DFT results

[r2SCAN meta-GGA] FeCoSi2 (P21): G = 145 GPa, Young's modulus = 361 GPa
[r2SCAN meta-GGA] V₄InAlC₂ (P6̄m2): G = 126 GPa, Young's modulus = 304 GPa, Poisson ratio (ν) = 0.21, mass per unit volume = 6.11 g/cm^3, incompressibility K = 174 GPa, A^U = 0.05
[r2SCAN meta-GGA] Rh₃Ir₇ (C2/m): G = 216 GPa, Young's modulus = 538 GPa, Poisson ratio (ν) = 0.24, mass per unit volume = 19.6 g/cm^3, incompressibility K = 351 GPa, A^U = 0.19
[r2SCAN meta-GGA] Pd₃Sb₂S₂ (C2/m): G = 18 GPa, Young's modulus = 49 GPa
[r2SCAN meta-GGA] La2Pt (P4/mmm): G = 15 GPa, Young's modulus = 43 GPa
[r2SCAN meta-GGA] La₂Mg₄NiAu (Amm2): G = 26.4 GPa, Young's modulus = 68.1 GPa, Poisson ratio (ν) = 0.29, mass per unit volume = 5.54 g/cm^3, incompressibility K = 53.9 GPa, A^U = 1.1
[r2SCAN meta-GGA] PtSnO₄ (Cmmm): G = 74.6 GPa, Young's modulus = 202 GPa, Poisson ratio (ν) = 0.35, mass per unit volume = 9.09 g/cm^3, incompressibility K = 223 GPa, A^U = 12
[r2SCAN meta-GGA] Ga₂Se₂S (Cc): G = 25.1 GPa, Young's modulus = 61.2 GPa, Poisson ratio (ν) = 0.22, mass per unit volume = 4.56 g/cm^3, incompressibility K = 35.1 GPa, A^U = 0.42
[r2SCAN+U] Sr₂ScWO₆ (R3̄): G = 48.4 GPa, Young's modulus = 132 GPa, Poisson ratio (ν) = 0.37, mass per unit volume = 6.42 g/cm^3, incompressibility K = 165 GPa, A^U = 3.3
[r2SCAN meta-GGA] Ti₂VIn (P4/mmm): G = 46 GPa
[r2SCAN meta-GGA] Mg15Te4Se11 (P3m1): G = 16 GPa, Young's modulus = 44 GPa
[r2SCAN meta-GGA] Ba2LaInO5 (Cmc21): G = 35.1 GPa, Young's modulus = 92.3 GPa, Poisson ratio (ν) = 0.31, mass per unit volume = 6.39 g/cm^3, incompressibility K = 75.2 GPa, A^U = 0.91